First-principles data

Calculations on a sheet of TiMoSeTe3 (space group C2/m) (2 layers) with rVV10 yield a cleavage energy E$_{cl}$ of 0.57 J/m2. Calculations on a two-dimensional structure of orthorhombic ordered Sn$_{0.625}$Ge$_{0.375}$O (space group Pmm2) (layer count 2) with rev-vdW-DF2 yield a cleavage energy E$_{cl}$ of 0.44 J/m2. With r2SCAN+rVV10, we obtain for a sheet of Hf2PtS3Se3 (space group Cm) (1 layer) a cleavage energy E$_{cl}$ of 0.33 J/m2. With SevenNet-0+D3(BJ) (machine-learned potential), we obtain for a two-dimensional structure of orthorhombic H$_2$HgNCl (space group Pmma) (layer count 2) a cleavage energy E$_{cl}$ of 1.18 J/m2. With HSE06+D3, we obtain for a sheet of Hf4S5SeTe2 (space group Pm) (2 layers) a cleavage energy E$_{cl}$ of 0.24 J/m2. With r2SCAN+D3(BJ), we obtain for a sheet of Ga4TeSeS2 (space group Pm) (3 layers) a cleavage energy E$_{cl}$ of 0.25 J/m2. Calculations on a sheet of Si2Te3 (space group P-31m) (3 layers) with rVV10 yield a cleavage energy E$_{cl}$ of 0.43 J/m2. Calculations on a two-dimensional structure of monoclinic CaSb$_2$O$_4$ (space group C2/m) (layer count 2) with LDA yield a cleavage energy E$_{cl}$ of 0.22 J/m2.